Computed values

orthorhombic NbCu₄ in Pmma by PET-MAD, harmonic, at constant volume, on a structure that the potential relaxed and DFT didn't -> lattice specific heat C_v at 298 K (harmonic phonons, ML potential) 117.5 J/(mol K)
hexagonal MnFe₂Ni in P6̄m2 by PBEsol+DMFT -> linear specific heat coefficient γ 27.592 mJ/(mol K²)
tetragonal Cu₂Te₂O₅Br₂ in P4̄ by r2SCAN meta-GGA -> heat capacity C_v at 50 K 73 J/(mol K), heat capacity C_v at 100 K 132 J/(mol K), heat capacity C_v at 200 K 196 J/(mol K), heat capacity C_v at 298 K 228 J/(mol K), heat capacity C_v at 600 K 260 J/(mol K), heat capacity C_v at 1000 K 268 J/(mol K)
FeRhIr2 in C2/m by r2SCAN meta-GGA -> convex hull distance ΔE_hull 19 meV/atom, atomization energy per atom 6.20 eV/atom, DOS(E_F) 0.78 per eV per atom, Sommerfeld constant without mass enhancement 7.32 mJ/(mol K²), volumetric mass density 16.49 g/cm³, spin-orbit-corrected formation energy per atom -0.115 eV/atom
tetragonal LaCu₄Zn₂ in I4/mmm by r2SCAN meta-GGA -> convex hull distance ΔE_hull 24 meV/atom, atomization energy per atom 3.41 eV/atom, DOS(E_F) 0.40 per eV per atom, Sommerfeld constant without mass enhancement 6.65 mJ/(mol K²), volumetric mass density 8.11 g/cm³
CaIrPtGa2 in P4/nmm by r2SCAN meta-GGA -> convex hull distance ΔE_hull 0.0 meV/atom, atomization energy per atom 4.94 eV/atom, DOS(E_F) 0.37 per eV per atom, Sommerfeld constant without mass enhancement 4.35 mJ/(mol K²), volumetric mass density 10.18 g/cm³, spin-orbit-corrected formation energy per atom -0.806 eV/atom
BaCu2RhF8 in C2/m by r2SCAN+U -> convex hull distance ΔE_hull 166 meV/atom, DOS(E_F) 0.51 per eV per atom, Sommerfeld constant without mass enhancement 14.5 mJ/(mol K²), volumetric mass density 5.01 g/cm³
hexagonal V₅Ge₃ in P6₃/mcm by PBEsol+DMFT -> linear specific heat coefficient γ 28.352 mJ/(mol K²)
L12 YAl₃ by PET-OMAD-S (machine-learned potential) -> frequency of the lowest Γ-point optical mode (negative values denote imaginary frequencies) 157.9 cm-1, direction-averaged CLTE at 300 K 11.28 ppm/K, overall Grueneisen parameter (T = 300 K) 1.338, heat capacity C_p at 300 K 92.64 J/(mol K), entropy at 298.15 K 109.64 J/(mol K)
monoclinic VSnS₂Se₂ in P2/m, isolated sheet, 1 ML by PBEsol+DMFT -> linear specific heat coefficient γ 11.118 mJ/(mol K²)
orthorhombic ordered Hg₀.₅Cd₀.₅Te in Pmn2₁ by r2SCAN+rVV10 -> phonon entropy at 50 K 28.2 J/(mol K), phonon entropy at 100 K 53.2 J/(mol K), phonon entropy at 200 K 84.6 J/(mol K), phonon entropy at 298 K 103.8 J/(mol K), phonon entropy at 600 K 138.4 J/(mol K), phonon entropy at 1000 K 163.8 J/(mol K)
trigonal NbWSSe₃ in P3m1 by PBEsol+DMFT -> linear specific heat coefficient γ 7.908 mJ/(mol K²)
LaYPd4Ga2 in P-6m2 by r2SCAN meta-GGA -> convex hull distance ΔE_hull 22 meV/atom, atomization energy per atom 4.65 eV/atom, DOS(E_F) 0.48 per eV per atom, Sommerfeld constant without mass enhancement 9.12 mJ/(mol K²), volumetric mass density 8.41 g/cm³
In3PAsSb in Cm by GGA-PBEsol -> frequency of the lowest Γ-point optical mode (negative values denote imaginary frequencies) 43.47 cm-1, direction-averaged CLTE at 300 K 4.435 ppm/K, overall Grueneisen parameter (T = 300 K) 0.532, heat capacity C_p at 300 K 141.78 J/(mol K), entropy at 298.15 K 234.72 J/(mol K)
a-Si₀.₉₅B₀.₀₅OxNy (N/(N+O) = 0.59) by r2SCAN+rVV10 (remark: a learned potential made the glass) -> S_vib(300 K) 1.29 k_B per atom, E_ZPE 111 meV/atom
monoclinic SrCo₂O₄ in P2₁/m by r2SCAN+U -> heat capacity C_v at 50 K 10.5 J/(mol K), heat capacity C_v at 100 K 38.5 J/(mol K), heat capacity C_v at 200 K 93.1 J/(mol K), heat capacity C_v at 298 K 126.0 J/(mol K), heat capacity C_v at 600 K 159.6 J/(mol K), heat capacity C_v at 1000 K 168.7 J/(mol K)
orthorhombic Co₂Al₂PbSi in Imma, using the Co₂Al₂SiGe cell parameters by PBEsol+DMFT -> linear specific heat coefficient γ 9.012 mJ/(mol K²)
monoclinic Sr₆TiRu₂O₁₂ in C2/m by r2SCAN meta-GGA -> phonon entropy at 50 K 32 J/(mol K), phonon entropy at 100 K 128 J/(mol K), phonon entropy at 200 K 328 J/(mol K), phonon entropy at 298 K 487 J/(mol K), phonon entropy at 600 K 815 J/(mol K), phonon entropy at 1000 K 1073 J/(mol K)
orthorhombic Pd₂SnP in Pnma by r2SCAN meta-GGA -> convex hull distance ΔE_hull 86 meV/atom, atomization energy per atom 4.14 eV/atom, DOS(E_F) 0.27 per eV per atom, Sommerfeld constant without mass enhancement 2.52 mJ/(mol K²), volumetric mass density 8.47 g/cm³, spin-orbit-corrected formation energy per atom -0.424 eV/atom
cubic Cu₂Co₃MnO₈ in P4₃32 by r2SCAN+U -> DOS(E_F) 0.25 per eV per atom, Sommerfeld constant without mass enhancement 8.3 mJ/(mol K²), volumetric mass density 6.09 g/cm³
YNiSiN in P4/nmm by PBEsol+DMFT -> linear specific heat coefficient γ 4.368 mJ/(mol K²)
orthorhombic NbW₁₄Mo in Cmmm by r2SCAN meta-GGA -> convex hull distance ΔE_hull 4 meV/atom, atomization energy per atom 7.74 eV/atom, DOS(E_F) 0.34 per eV per atom, Sommerfeld constant without mass enhancement 12.8 mJ/(mol K²), volumetric mass density 17.93 g/cm³, spin-orbit-corrected formation energy per atom -0.017 eV/atom
Ni₅₁P₁₁Ta₂₄Zr₁₄ metallic glass by r2SCAN meta-GGA (remark: a learned potential made the glass) -> S_vib(300 K) 3.94 k_B per atom, E_ZPE 33.4 meV/atom
monoclinic Ag₅Al₃ in C2/m by r2SCAN meta-GGA -> convex hull distance ΔE_hull 19 meV/atom, atomization energy per atom 3.17 eV/atom, DOS(E_F) 0.24 per eV per atom, Sommerfeld constant without mass enhancement 4.56 mJ/(mol K²), volumetric mass density 7.82 g/cm³